Compound  Symmetry  Theory  Result
BaCa4Au4  #86  r2SCAN meta-GGA  mean net atomic charge of Ba from Bader analysis 1.24 e; mean net atomic charge of Ca from Bader analysis 1.36 e; mean net atomic charge of Au from Bader analysis -1.67 e
Ta5Fe3  P63/mcm  r2SCAN meta-GGA  mean net atomic charge of Ta from Bader analysis 0.71 e; mean net atomic charge of Fe from Bader analysis -1.18 e
V3Co2Pt2  #65  r2SCAN meta-GGA  mean net atomic charge of V from Bader analysis 1.12 e; mean net atomic charge of Co from Bader analysis -0.46 e; mean net atomic charge of Pt from Bader analysis -1.22 e
ZrNiAs  P-6m2  r2SCAN meta-GGA  mean net atomic charge of Zr from Bader analysis 1.68 e; mean net atomic charge of Ni from Bader analysis -0.64 e; mean net atomic charge of As from Bader analysis -1.05 e
δ′-NbN  -  r2SCAN meta-GGA  mean net atomic charge of Nb from Bader analysis 1.66 e; mean net atomic charge of N from Bader analysis -1.66 e
V4Re  R-3m  r2SCAN meta-GGA  mean net atomic charge of V from Bader analysis 0.50 e; mean net atomic charge of Re from Bader analysis -1.99 e
ZrFe2P2  P-3m1  r2SCAN meta-GGA  mean net atomic charge of Zr from Bader analysis 1.74 e; mean net atomic charge of Fe from Bader analysis 0.38 e; mean net atomic charge of P from Bader analysis -1.25 e
La6Ag3N2  #139  r2SCAN meta-GGA  mean net atomic charge of La from Bader analysis 1.37 e; mean net atomic charge of Ag from Bader analysis -1.55 e; mean net atomic charge of N from Bader analysis -1.77 e
PdTi6N4  #63  r2SCAN meta-GGA  mean net atomic charge of Pd from Bader analysis -1.92 e; mean net atomic charge of Ti from Bader analysis 1.56 e; mean net atomic charge of N from Bader analysis -1.86 e
FePdCl5  #15  r2SCAN+U+rVV10  mean net atomic charge of Fe from Bader analysis 1.59 e; mean net atomic charge of Pd from Bader analysis 0.74 e; mean net atomic charge of Cl from Bader analysis -0.47 e
Y2GeSb  #63  r2SCAN+rVV10  mean net atomic charge of Y from Bader analysis 1.63 e; mean net atomic charge of Ge from Bader analysis -1.50 e; mean net atomic charge of Sb from Bader analysis -1.77 e
Ba5RhPd  #15  r2SCAN meta-GGA  mean net atomic charge of Ba from Bader analysis 0.73 e; mean net atomic charge of Rh from Bader analysis -1.88 e; mean net atomic charge of Pd from Bader analysis -1.78 e
La4Pd10In21  C2/m  r2SCAN meta-GGA  mean net atomic charge of La from Bader analysis 1.41 e; mean net atomic charge of Pd from Bader analysis -0.92 e; mean net atomic charge of In from Bader analysis 0.17 e
CaGa2S4  Cccm  r2SCAN meta-GGA  mean net atomic charge of Ca from Bader analysis 1.59 e; mean net atomic charge of Ga from Bader analysis 1.32 e; mean net atomic charge of S from Bader analysis -1.06 e
NbV5Sn2  #115  r2SCAN meta-GGA  mean net atomic charge of Nb from Bader analysis 0.18 e; mean net atomic charge of V from Bader analysis 0.44 e; mean net atomic charge of Sn from Bader analysis -1.18 e
VMo2B2  #65  r2SCAN meta-GGA  mean net atomic charge of V from Bader analysis 0.83 e; mean net atomic charge of Mo from Bader analysis 0.39 e; mean net atomic charge of B from Bader analysis -0.81 e